Computed values

crystal & space group & case & theory & result \\
\hline
ordered Mg$_{0.5}$Zn$_{0.5}$O & R-3m & +1.5% biaxial strain in the (11-20) plane & GGA-PBEsol & volume 9.7 Å³ per atom \\
La7Lu & Fm-3m & - & a learned potential, quasi-harmonic to first order, on a structure that the potential relaxed and DFT didn't & mean linear thermal expansion at 300 K by a learned potential 6.6 10⁻⁶/K; mean linear thermal expansion from 300 to 1000 K by a learned potential 6.7 10⁻⁶/K; mean Grüneisen parameter at 300 K by a learned potential 0.54; thermal pressure coefficient at 300 K by a learned potential 0.61 MPa/K; thermal expansion along a at 300 K by a learned potential 6.6 10⁻⁶/K; thermal expansion along b at 300 K by a learned potential 6.6 10⁻⁶/K \\
TiMoC & I4$_{1}$md & - & PET-OMat-S (machine-learned potential) & lowest optical phonon at the zone centre (negative if imaginary) 147.5 cm⁻¹ \\
CoAlCl$_{5}$ & C2/c & - & r²SCAN+U & magnetic moment 0.00 μB per atom \\
ScICl$_{4}$ & C2/m & - & r²SCAN+rVV10 & volume 27.9 Å³ per atom \\
NaScCr$_{2}$O$_{8}$ & I-4m2 & - & r²SCAN, with polar phonons by Feynman's polaron & mass of the electrons' large polaron 1.986 mₑ \\
Ti3NbCo12 & Cmmm & -0.75% biaxial strain in the (010) plane & PET-OMat-S (machine-learned potential) & energy relative to the unstrained cell 1.585 meV/atom; mean in-plane stress, positive in tension -2.947 GPa \\
Li$_{3}$RhAl$_{2}$ & Amm2 & - & r²SCAN & magnetic moment 0.00 μB per atom \\